First-principles data

| Compound | Space group | System | Functional | Remark | Result | experiment |
|---|---|---|---|---|---|---|
| luzonite-type In0.25Ga0.75P | P-43m, cubic | interstitial hydrogen atom (H_i) | r²SCAN with HSE06 band edges | - | (+/−) defect level above the top of the valence band 1.30 eV; (+/−) defect level below the bottom of the conduction band 0.74 eV | - |
| NiZrO3 | R-3, rhombohedral | - | HSE06 | - | lowest zone-center optical phonon frequency (negative if imaginary) 168.5 cm^-1 | - |
| PdV2Se4S2 | C2/m | - | r²SCAN+rVV10 | - | C46 -1.5 GPa | - |
| RbAuSiH6 | P1 | - | r²SCAN | - | electron effective mass m_e* at 23° to [101] 0.46 m₀; m_e* at 18° from the (010) plane normal 1.4 m₀; electron effective mass m_e* at 16° to [10−1] 1.4 m₀ | - |
| K2Tc(BO3)2 | R-3m | - | r²SCAN | - | volume per atom 12.1 Å³ per atom | - |
| OsB2 | P63/mmc | - | PBEsol + spin-orbit coupling | - | highest phonon energy ħω_max 94 meV | - |
| perovskite calcium zirconium sulfide | - | n-type conduction | HSE06 + spin-orbit coupling | - | highest power factor normalised by the relaxation time at 300 K 25 ×10¹⁰ W/(m K² s); highest power factor normalised by the relaxation time at 600 K 53 ×10¹⁰ W/(m K² s); highest power factor normalised by the relaxation time at 900 K 77 ×10¹⁰ W/(m K² s) | - |
| Sc5AuGa2 | I4/mcm, tetragonal | - | r²SCAN | - | V_zz(Ga) 3.90 ×10²¹ V/m²; gallium electric field gradient (EFG) asymmetry parameter 0.77; Ga quadrupolar coupling magnitude 16.1 MHz; frequency of the uppermost Ga NQR line 8.81 MHz | - |
| LaRu2GeSi | I4mm, tetragonal | - | r²SCAN | - | modulus of rigidity 72.7 GPa; elastic modulus 183 GPa; Poisson's ratio σ 0.26; D_calc 8.01 g/cm^3; bulk modulus 121 GPa; universal anisotropy factor A_U 0.32 | - |
| Tb4Sb3 | I-43d | - | r²SCAN+rVV10 | - | C11 137 GPa; C12 42.9 GPa; C44 29.5 GPa | - |
| Sc4ZrN5 | Immm, orthorhombic | - | r²SCAN | - | light transmittance τ_v of a 10 nm layer 88 %; hyperbolic spectral bandwidth Δ(ħω) 0.00 eV; avg. Im ε_inter for λ from 800 to 2500 nm 3.6 | - |
| AcAgMo2O8 | P-3m1, trigonal | - | r²SCAN | - | Bader partial charge averaged over Ag sites 0.75 e; Bader partial charge averaged over Ac sites 2.42 e; Bader partial charge averaged over Mo sites 2.72 e; Bader partial charge averaged over O sites -1.08 e | - |
| HfTa3Si2 | Fmm2, orthorhombic | - | r²SCAN | - | formation energy from the elements -0.64 eV per atom | - |
| ordered Sr0.5Ca0.5O | I4_1/amd, tetragonal | n-type conduction | HSE06 + spin-orbit coupling | - | thermoelectric power at 600 K and a carrier density of 1e+18 cm⁻³ -597 μV K⁻¹; thermoelectric power at 600 K and a carrier density of 1e+19 cm⁻³ -401 μV K⁻¹; thermoelectric power at 600 K and a carrier density of 1e+20 cm⁻³ -218 μV K⁻¹; thermoelectric power at 600 K and a carrier density of 1e+21 cm⁻³ -74 μV K⁻¹ | - |
| MnRu3Al4 | I4/mmm, tetragonal | - | r²SCAN | - | C11 368 GPa; C12 79.0 GPa; C13 120 GPa; C33 297 GPa; C44 138 GPa; C66 97.5 GPa | - |
| ordered Rb0.5Na0.5MgP | P4mm, tetragonal | - | PBEsol | - | c13 16.07 GPa; c33 24.34 GPa; c44 9.98 GPa; VRH Poisson's ratio 0.241; longitudinal wave velocity of the polycrystalline aggregate 4.344 km s⁻¹; transverse sound velocity v_t of the polycrystalline aggregate 2.537 km s⁻¹ | - |
| Ca4BiPO | I4mm, tetragonal | - | r²SCAN | - | frequency of the highest polar LO mode 418 cm^-1 | - |
| Cu3Ga3SiSe8 | P-4, tetragonal | interstitial hydrogen atom (H_i) | HSE06 | - | (+/−) defect level above the top of the valence band 1.20 eV; (+/−) defect level below the bottom of the conduction band 0.78 eV | - |
| WPd12 | Im-3, cubic | - | HSE06 | - | formation energy from the elements -0.07 eV per atom | - |
| Ag2MgSiS4 | I-42m | - | r²SCAN+rVV10 | - | bulk modulus 67 GPa | - |
| ZrV2O7 | Pa-3 | - | r²SCAN+U | - | computed minimum direct band gap 3.04 eV | optical gap 2.05 eV (ceramic, 298 K, UV-vis absorption) |
| SnGeSe2 | Pmc21 | - | r²SCAN+rVV10 | - | energy relative to the ordered P21/c structure 2.952 meV per atom | - |
| cesium lanthanum sulfate (CsLa(SO4)2) | P-3, trigonal | - | r²SCAN | - | m* of holes parallel to the (001) plane 5.9 m₀; hole mass parallel to the c-axis 5.5 m₀ | - |
| CuNi2InSb | P3m1 | - | MS-PBEl | - | formation energy from the elements -0.14 eV per atom | - |
| ZrNbMoP3 | R3, rhombohedral | - | r²SCAN | without LO-TO splitting | highest optical phonon frequency at Γ 386 cm^-1 | - |
| BaPd(IO3)4 | P1, triclinic | p-type conduction | r²SCAN + spin-orbit coupling | The holes are so heavy that they may hop rather than move in bands, which the calculation assumes | highest power factor normalised by the relaxation time at 300 K 4.0 ×10¹⁰ W/(m K² s); highest power factor normalised by the relaxation time at 600 K 3.3 ×10¹⁰ W/(m K² s); highest power factor normalised by the relaxation time at 900 K 2.5 ×10¹⁰ W/(m K² s) | - |
| Si0.89Ca0.11O0.6N0.86 glass | - | - | r²SCAN+rVV10 | a learned potential made the glass | phonon heat capacity C_v(100 K) in the harmonic approximation 0.205 J g⁻¹ K⁻¹; phonon heat capacity C_v(150 K) in the harmonic approximation 0.355 J g⁻¹ K⁻¹; phonon heat capacity C_v(200 K) in the harmonic approximation 0.489 J g⁻¹ K⁻¹; phonon heat capacity C_v(250 K) in the harmonic approximation 0.604 J g⁻¹ K⁻¹; phonon heat capacity C_v(300 K) in the harmonic approximation 0.701 J g⁻¹ K⁻¹; phonon heat capacity C_v(400 K) in the harmonic approximation 0.846 J g⁻¹ K⁻¹ | - |
| ordered Ge0.75Sn0.25 | P-6m2, hexagonal | - | PET-MAD-S 1.6 (machine-learned potential) | - | formation energy from the elements 0.05 eV per atom | - |
| AgBSe2 | C2/c, monoclinic | - | PBEsol | - | lowest zone-center optical phonon frequency (negative if imaginary) -25.74 cm^-1 | - |
| Sr3Ag4In4 | Immm, orthorhombic | - | r²SCAN | - | average QTAIM atomic volume of Sr 20.8 Å^3; average QTAIM atomic volume of Ag 29.1 Å^3; average QTAIM atomic volume of In 27.8 Å^3 | - |
| ordered AlP0.75As0.25 | R3m, rhombohedral | (0001) in-plane biaxial strain of -1% | PET-OMat-S (machine-learned potential) | - | energy relative to the unstrained structure 2.389 meV per atom; direction-averaged in-plane stress σ_ip (positive for tension) -1.806 GPa | - |
| ordered BeSiAs0.5P1.5 | C2, monoclinic | - | r²SCAN+rVV10 | - | bulk modulus 97 GPa | - |